According to DFT-r2SCAN, Cu3Au2Ga2 (space group C2/m) has an average Bader volume of Cu of 11.9 Å³, an average Bader volume of Au of 19.3 Å³ and an average Bader volume of Ga of 12.8 Å³.